Computed values

* Ni0.63Ir0.28P0.09 glass: r2SCAN meta-GGA (remark: a learned potential made the glass; some cells are partly ordered) material density 13.1 g/cm3
* Ge0.29As0.13Sb0.13Te0.45 glass: a learned potential mass density ρm 5.478 g/cm3, atomic number density 31.706 atoms/nm³, mean coordination number (MCN) 3.052
* amorphous Ga43Sn26In25W6 oxide: r²SCAN+rVV10 (remark: a learned potential made the glass) material density 6.17 g/cm3
* MgGa2H8 (space group P-3m1): r²SCAN+rVV10 D_calc 2.15 g/cm3, formation energy ΔEcp relative to the most competing phases 66 meV/atom, crystal binding energy relative to isolated atoms 2.43 eV per atom
* BeGa23Nb5PO48 (space group Cm): r2SCAN meta-GGA D_calc 5.49 g/cm3, formation energy ΔEcp relative to the most competing phases 55 meV/atom, crystal binding energy relative to isolated atoms 5.31 eV per atom
* La2Ag2Zn15 (space group R-3m): r2SCAN meta-GGA D_calc 7.74 g/cm3, formation energy ΔEcp relative to the most competing phases -3 meV/atom, crystal binding energy relative to isolated atoms 2.16 eV per atom, Fermi-level density of states 0.37 per eV per atom
* Ca2Fe3O8 (space group P-1): r²SCAN+U D_calc 4.05 g/cm3
* Si0.66Mg0.34O1.66 glass: a learned potential mass density ρm 2.438 g/cm3, atomic number density 73.185 atoms/nm³, mean cation coordination number 4.215